{"formula": "tetragonal Cu₂SiTe₄", "sg": "I4̄2m, tetragonal", "xc": "r2SCAN+rVV10", "energy above the convex hull [meV per atom]": 48, "cohesive energy of the solid [eV per atom]": 3.35, "density of states at the Fermi level [per eV per atom]": 0.59, "bare electronic specific heat coefficient γ [mJ/(mol K²)]": 9.66, "ρ_calc [g/cc]": 5.85, "DFT+SOC formation energy [eV per atom]": -0.051}
{"formula": "orthorhombic YMn₂B₆", "sg": "Immm, orthorhombic", "xc": "PBEsol+DMFT", "linear specific heat coefficient γ [mJ/(mol K²)]": 25.020}
{"formula": "hexagonal CrZn₁₅", "sg": "P6̄m2, hexagonal", "xc": "DFT (r2SCAN)", "energy above the convex hull [meV per atom]": 22, "cohesive energy of the solid [eV per atom]": 1.60, "density of states at the Fermi level [per eV per atom]": 0.22, "bare electronic specific heat coefficient γ [mJ/(mol K²)]": 8.3, "ρ_calc [g/cc]": 7.59}
{"formula": "Ba6ZrS8", "sg": "Fm-3m", "xc": "r2SCAN+rVV10", "vibrational contribution to the entropy at 50 K [J/(mol K)]": 74, "vibrational contribution to the entropy at 100 K [J/(mol K)]": 206, "vibrational contribution to the entropy at 200 K [J/(mol K)]": 412, "vibrational contribution to the entropy at 298 K [J/(mol K)]": 550, "vibrational contribution to the entropy at 600 K [J/(mol K)]": 806, "vibrational contribution to the entropy at 1000 K [J/(mol K)]": 994}